{"compound": "Br6Rb2Si", "space_group": "Fm-3m", "method": "r2SCAN+rVV10 shifted to the HSE06 gap", "direct absorption at 589 nm [per μm]": 0.00, "efficiency of an ideal solar cell 0.5 μm thick by direct absorption [%]": 2.2}
{"compound": "Er6IrI10", "space_group": "P-1", "method": "r2SCAN+rVV10 shifted to the HSE06 gap", "remark": "4f levels left out", "direct absorption at 589 nm [per μm]": 11}
{"compound": "S8Ta4Zn", "space_group": "F-43m", "method": "r2SCAN shifted to the HSE06 gap", "direct absorption at 589 nm [per μm]": 16, "efficiency of an ideal solar cell 0.5 μm thick by direct absorption [%]": 17.8}
{"compound": "EuNa10Sn12", "space_group": "I-43m", "method": "r2SCAN shifted to the HSE06 gap", "direct absorption at 589 nm [per μm]": 25, "efficiency of an ideal solar cell 0.5 μm thick by direct absorption [%]": 29.4}